Computed values

According to r²SCAN, Au2Ta12N11 (P6_3/mmc) has a density of 15.57 g/cm³, an energy above competing phases of 61 meV/atom, a cohesive energy of 7.35 eV/atom and a states at Fermi level of 0.15 per eV per atom.
At the r²SCAN level, Ba2Pd6AuP (C2/m) shows a unscreened plasma energy of free electrons of 2.31 eV, a least unscreened plasma energy over polarisations of 1.59 eV, a sunlight absorbed by an opaque piece of 50 %, a daylight through a 10 nm film of 27 %, a width of hyperbolic range of 0.00 eV and a mean interband ε2 from 800 to 2500 nm of 21.